Calculations on a free-standing 2D crystal of Hf$_2$S$_3$Te in #12 (3L) with r2SCAN+D3(BJ) yield a cleavage energy of 0.34 J m⁻². Calculations on a free-standing 2D crystal of HgTeSe$_2$ in #12 (5L) with rVV10 yield a cleavage energy of 0.60 J m⁻². With r2SCAN+D3(BJ)-ATM, we obtain for a sheet of As2O3 in P21 (1 layer) a cleavage energy of 0.25 J m⁻². With rVV10, we obtain for a sheet of AsSBr in P21/m (2 layers) a cleavage energy of 0.32 J m⁻². With rev-vdW-DF2, we obtain for a free-standing 2D crystal of CaTlSCl in #160 (2L) a cleavage energy of 0.46 J m⁻².